First-principles data

Calculations on CaZn3O4 (No. 31) with r2SCAN, an upper bound yield a depth of the polar well of 31.2 meV per atom and a barrier to reversing the polarisation of 31.2 meV per atom.